Calculated properties

compound	space group	system	method	calculated absolute deviation of the G₀W₀ quasiparticle gap from 2.3 eV [eV]
LiIn2P2	R-3m, No. 166	start: r²SCAN	derived from G₀W₀@r²SCAN	1.01